- wurtzite-stannite Cu2ZnGeS4: MACE-MPA-0+D3(BJ) (machine-learned potential) conventional cell volume (Z = 2) 294.0 Å³
- SbNbO4 in Cmmm: DFT-r2SCAN conventional cell volume 160.7 Å³, number of formula units Z 2
- B2 ZrRh: DFT-PBE conventional cell volume 35.77 Å³, number of formula units Z 1, volume per atom 17.88 Å³
- Li2Ni2Mo3O12 in C2/c: r²SCAN+U conventional cell volume 912.0 Å³, number of formula units Z 4, volume per atom 12.00 Å³
- LuIr4B4 in P42/nmc: DFT-r2SCAN conventional cell volume 212.4 Å³, number of atoms in the cell 18
- Na2CuInF7 in Pnma: r²SCAN+U conventional cell volume 565.0 Å³, number of atoms in the cell 44
- ZnCr3(SO4)6 in R3: DFT-r2SCAN conventional cell volume (hexagonal axes, 102 atoms) 1270 Å³
- MnIrCl6 in C2: DFT (LDA) conventional cell volume 329.2 Å³, number of atoms in the cell 16, volume per atom 20.58 Å³
- Sc4Sb2Se9 in Cm: PET-OMAD-S+D3(BJ) (machine-learned potential) conventional cell volume (Z = 2) 686.1 Å³, volume per atom 22.87 Å³
- TaV2B6 in R-3m: rev-vdW-DF2 conventional cell volume (hexagonal axes) 224.3 Å³, number of atoms in the cell 27
- Ag8Au in I4/mmm: r²SCAN+rVV10 conventional cell volume (Z = 2) 305.1 Å³
- AuI7 in P-1: r²SCAN+rVV10 conventional cell volume (Z = 1) 324.2 Å³
- InGa3N2As2 in Pm: DFT-PBE conventional cell volume (8 atoms) 145.2 Å³
- UVN3 in Pnma: DFT-PBE conventional cell volume (Z = 4) 218.6 Å³, volume per atom 10.93 Å³
- RbCaSbCl6 in P312: MACE-MPA-0+D3(BJ) (machine-learned potential) conventional cell volume 303.6 Å³, number of formula units Z 1
- Sr2K2NiO2S2 in I4/mmm: r²SCAN+rVV10 conventional cell volume 351.1 Å³, number of formula units Z 2